First-principles data

[r²SCAN+U, at 300 K with vibrations] double perovskite Ba₂MnWO₆: volume at 300 K with vibrations by r2SCAN+U = 14.07 Å³ per atom